Simulation summary

1. KSbTe2 (space group R-3m): r2SCAN meta-GGA volume of the unit cell (hexagonal axes, Z = 3) 430.3 Å³, volume per atom 35.86 Å³
2. CrMnFeGa (space group F-43m): r2SCAN meta-GGA cell volume (Z = 4) 205.0 Å³